TlSrAlF6 (space group Imma) | r2SCAN shifted to the HSE06 gap | refractive index at 589 nm (along a) 1.57 | refractive index at 589 nm (along b) 1.56 | refractive index at 589 nm (along c) 1.57